r2SCAN+rVV10 gives Li2SrPaBr8 (P-1) a distance to the next valence band of its spin of 1.98 eV and a distance to the valence top of the other spin of 1.97 eV.